First-principles data

At the r2SCAN meta-GGA level, Ca3Rh2Zn4 (C2/m, no. 12) shows an energy above hull of 70 meV/atom, a cohesive energy of 2.95 eV/atom, a states at Fermi level of 0.35 per eV per atom, an unenhanced Sommerfeld coefficient of 7.38 mJ/(mol K²) and a density of 5.33 g/cm³.

According to r2SCAN meta-GGA, RhIrCu (P63mc, no. 186) has an energy above hull of 81 meV/atom, a cohesive energy of 5.42 eV/atom, a states at Fermi level of 0.83 per eV per atom, an unenhanced Sommerfeld coefficient of 5.85 mJ/(mol K²), a density of 14.88 g/cm³ and a formation energy with spin-orbit coupling of 0.054 eV/atom.

According to r2SCAN+rVV10, Co2HfTe3 (P21/m, no. 11) has an energy above hull of 110 meV/atom, a cohesive energy of 4.46 eV/atom, a states at Fermi level of 0.34 per eV per atom, an unenhanced Sommerfeld coefficient of 4.80 mJ/(mol K²), a density of 7.69 g/cm³ and a formation energy with spin-orbit coupling of -0.423 eV/atom.

At the r2SCAN meta-GGA level, La2CoAg (Amm2, no. 38) shows an energy above hull of 126 meV/atom, a cohesive energy of 3.91 eV/atom, a states at Fermi level of 0.67 per eV per atom, an unenhanced Sommerfeld coefficient of 6.28 mJ/(mol K²) and a density of 7.06 g/cm³.